Computed values

Formula & Space group & Functional & Result \\
\hline
Tl₃Pb₂CeTe₆ & C2/m & r²SCAN+rVV10 & unit cell volume 832.3 Å³; number of atoms in the cell 24 \\
ZrTiSi4 & F222 & PET-OMAD-S (machine-learned potential) & unit cell volume 362.0 Å³; number of atoms in the cell 24 \\
CuMn₂O₄ (copper manganite) & P4₃32 & r²SCAN+U & unit cell volume 584.1 Å³; number of atoms in the cell 56 \\
Ti5In2Al & I4/mcm & r²SCAN+rVV10 & unit cell volume 576.0 Å³; number of formula units Z 4 \\
LaAgAsF & P4/nmm & PET-MAD-S 1.6 (machine-learned potential) & unit cell volume (8 atoms) 153.9 Å³ \\
Ta₂Si (ditantalum silicide) & I4/mmm & SOGGA & unit cell volume (Z = 2) 96.49 Å³ \\
Ti3TaC2As2 & P3m1 & r2SCAN & unit cell volume 107.9 Å³; number of atoms in the cell 8 \\
CaCo₂Sn₂ & I4/mmm & MACE-MPA-0 (machine-learned potential) & unit cell volume (Z = 2) 200.1 Å³; volume per atom 20.01 Å³ \\